Computed values

Crystal & Symmetry & Case & measured & Functional & Remark & Result \\
\hline
Ge3Sb2S6 & R3m & - & - & rVV10 & - & lowest optical phonon at the zone centre (negative if imaginary) 30.15 cm⁻¹ \\
tetradymite-type Sb2SeTe2 & R-3m & - & - & optB88-vdW & - & lowest optical phonon at the zone centre (negative if imaginary) 44.16 cm⁻¹ \\
KNaSrSn & F-43m & - & - & PET-MAD-S 1.6 (machine-learned potential) & - & lowest optical phonon at the zone centre (negative if imaginary) 90.56 cm⁻¹; mean lattice thermal conductivity at 300 K 0.872 W/(m K); mean lattice thermal conductivity at 300 K with a single isotope of each element 0.874 W/(m K) \\
SrMn2Sb2 & P-3m1 & (0001)-plane biaxial strain: +2% & - & HSE06 hybrid DFT & not the ground state; doubtful: it relaxed to a cell whose proportions differ from the given one's by over 8% & lowest optical phonon at the zone centre (negative if imaginary) 62.30 cm⁻¹ \\
Nb3Pd2 & I4/mmm & - & - & HSEsol & - & lowest optical phonon at the zone centre (negative if imaginary) 86.50 cm⁻¹ \\
rock-salt GaTe & Fm-3m & (001)-plane biaxial strain: +1.5% & - & DFT-LDA & - & lowest optical phonon at the zone centre (negative if imaginary) 66.24 cm⁻¹ \\
C7H3IN4 & P2_1 & at p = 1.5 GPa & - & r²SCAN+D3(BJ) & - & lowest optical phonon at the zone centre (negative if imaginary) 37.95 cm⁻¹ \\
MgIn2Se4 & I-42m & +1.6% biaxial strain in the (110) plane & - & HISS & - & lowest optical phonon at the zone centre (negative if imaginary) 68.52 cm⁻¹ \\
NaLiPdF6 & P312 & - & - & r2SCAN meta-GGA & - & lowest optical phonon at the zone centre (negative if imaginary) 116.2 cm⁻¹; mean electronic relative permittivity 2.407; long-wavelength refractive index (mean over directions) 1.551; birefringence (extraordinary less ordinary index) -0.087 \\
Li2BeSnSe4 & I-4 & - & - & DFT (PBEsol) & - & lowest optical phonon at the zone centre (negative if imaginary) 68.21 cm⁻¹; mean electronic relative permittivity 6.350; long-wavelength refractive index (mean over directions) 2.520; birefringence (extraordinary less ordinary index) 0.123 \\
MgLi2SnTe4 & I-4 & - & - & DFT (PBEsol) & - & lowest optical phonon at the zone centre (negative if imaginary) 36.20 cm⁻¹ \\
Zr3CuAu2Ga3Sn3 & P-1 & biaxially strained by -3% in the (010) plane, cell otherwise fixed & - & r2SCAN meta-GGA & - & lowest optical phonon at the zone centre (negative if imaginary) 44.37 cm⁻¹ \\
TiRh5 & Cmmm & +2% strain along the [001] axis, no transverse cell relaxation & - & DFT (PBEsol) & - & lowest optical phonon at the zone centre (negative if imaginary) 131.0 cm⁻¹ \\
Ga2Si4O11 & P-1 & - & - & r²SCAN+D3(BJ) & - & lowest optical phonon at the zone centre (negative if imaginary) -144.9 cm⁻¹ \\
Fr2NaGaF6 & Fm-3m & keeping the Fr2NaInF6 lattice & - & HSE06 hybrid DFT & - & lowest optical phonon at the zone centre (negative if imaginary) 54.11 cm⁻¹ \\
zinc-blende HgSe & F-43m & +2% biaxial strain in the (110) plane & - & PBEsol+D3 & - & lowest optical phonon at the zone centre (negative if imaginary) 128.2 cm⁻¹ \\
Sn4Te4SeS & P2/m & - & - & rVV10 & - & lowest optical phonon at the zone centre (negative if imaginary) 34.09 cm⁻¹ \\
LaAl2Si2 & P-3m1 & (0001)-plane biaxial strain: +2% & - & PET-MAD-S 1.6 (machine-learned potential) & - & lowest optical phonon at the zone centre (negative if imaginary) 120.3 cm⁻¹ \\
α-Bi2Te3 & - & at p = 4.5 GPa & Bi2Te3 (R-3m): thermal conductivity = 2 W/(m K) (single crystal, 2.3e+19 carriers per cm³, in the basal plane, 300 K, n-type); Bi2Te3 (R-3m) at ambient pressure: thermal conductivity = 2 W/(m K) (300 K), thermal conductivity = 1.01 W/(m K) (single crystal, along c, lattice part) & rVV10 & - & lowest optical phonon at the zone centre (negative if imaginary) 47.18 cm⁻¹; mean lattice thermal conductivity at 300 K 3.496 W/(m K); lattice thermal conductivity across the c axis at 300 K 3.437 W/(m K); lattice thermal conductivity along the c axis at 300 K 3.614 W/(m K); mean lattice thermal conductivity at 300 K with a single isotope of each element 3.531 W/(m K) \\
Pd5Ag2Cu & I4/mmm & - & - & EAM (force field) & - & lowest optical phonon at the zone centre (negative if imaginary) 65.39 cm⁻¹ \\
K5H4F & R-3m & - & - & r2SCAN meta-GGA & - & lowest optical phonon at the zone centre (negative if imaginary) 51.45 cm⁻¹; mean electronic relative permittivity 2.443; long-wavelength refractive index (mean over directions) 1.563; birefringence (extraordinary less ordinary index) -0.009 \\
LaTlS2 & R-3m & - & - & DFT (PBEsol) & - & lowest optical phonon at the zone centre (negative if imaginary) 45.74 cm⁻¹; mean electronic relative permittivity 7.270; mean lattice thermal conductivity at 300 K 1.471 W/(m K); lattice thermal conductivity across the c axis at 300 K 1.736 W/(m K); lattice thermal conductivity along the c axis at 300 K 0.943 W/(m K); mean lattice thermal conductivity at 300 K with a single isotope of each element 1.476 W/(m K) \\
Cd2YSbO6 & R3 & - & - & r2SCAN meta-GGA & - & lowest optical phonon at the zone centre (negative if imaginary) 89.42 cm⁻¹; mean electronic relative permittivity 4.175; long-wavelength refractive index (mean over directions) 2.043; birefringence (extraordinary less ordinary index) -0.054 \\
hexagonal HfB2 & - & ε_[1-100] = +1%, uniaxial & - & DFT (PBEsol) & - & lowest optical phonon at the zone centre (negative if imaginary) 443.5 cm⁻¹ \\
ScAs3Te6 & R3m & - & - & PET-OMAD-S+D3(BJ) (machine-learned potential) & - & lowest optical phonon at the zone centre (negative if imaginary) 30.52 cm⁻¹ \\
CoTaO3 & R-3 & keeping the CoVO3 lattice & - & r2SCAN meta-GGA & - & lowest optical phonon at the zone centre (negative if imaginary) 110.2 cm⁻¹ \\
PbTiO3 & Pm-3m & keeping the PbWO3 lattice & - & DFT (PBEsol) & - & lowest optical phonon at the zone centre (negative if imaginary) -217.1 cm⁻¹ \\
CaY2AlO & P4/mmm & - & - & HSE12s & - & lowest optical phonon at the zone centre (negative if imaginary) 137.6 cm⁻¹ \\
In2AlAsSb2 & P3m1 & (0001)-plane biaxial strain: -1% & - & PET-OMat-S (machine-learned potential) & - & lowest optical phonon at the zone centre (negative if imaginary) 23.43 cm⁻¹ \\
NbGe2 & I4/mmm & - & - & BEEF-vdW & - & lowest optical phonon at the zone centre (negative if imaginary) 155.2 cm⁻¹ \\
Cs2PbCl4Br2 & I4/mmm & keeping the Cs2GeCl4Br2 lattice & - & PET-MAD-S 1.6 (machine-learned potential) & - & lowest optical phonon at the zone centre (negative if imaginary) 41.49 cm⁻¹ \\
MgGdCu2 & Fm-3m & - & - & HISS & - & lowest optical phonon at the zone centre (negative if imaginary) 85.12 cm⁻¹ \\